DFT results

| formula | symmetry | functional | ΔHf [eV/atom] | measured |
|---|---|---|---|---|
| tetragonal HfLa2N2S2 | I4/mmm | PBEsol | -2.0 | - |
| sigma-phase AlTa2 | - | SCAN | -0.3 | formation enthalpy -34.2 kJ/mol (298 K, Knudsen effusion mass spectrometry) |
| GeSbTe3 | R3m | r2SCAN+rVV10 | -0.1 | - |
| orthorhombic Ba2InSmTe5 | Cmc21 | revPBE+D3 | -1.3 | - |